Computed values

[r2SCAN] La6O8Se (R-3): energy above hull (E_hull) = 78 meV atom⁻¹, cohesive energy of the solid = 6.76 eV/atom, crystallographic density D_x = 6.30 g/cm^3
[r²SCAN with HSE06 band edges] M-TaHoO4, Ho_{Ta} center (remark: further charges may be stable): ZPL of the conduction-band-to-defect transition (initial charge state -1) = 4.13 eV, relaxation energy for electron capture in charge state -1 = 1.11 eV, average vibrational quantum for electron capture by a centre of charge -1 = 47 meV, lower-bound estimate of the Huang–Rhys parameter S for electron trapping in charge state -1 = 23.8, classical electron capture barrier for charge state -1 = 2.05 eV, emission peak energy for radiative electron capture in charge state -1 = 3.02 eV
[r2SCAN] orthorhombic Bi3Sc5 (Pnma): net spin magnetic moment including spin–orbit interaction = 1.48 μB per formula unit
[PBEsol] tetragonal Fr2GeCl4 (I4/mmm): V/N = 34.0 Å³/atom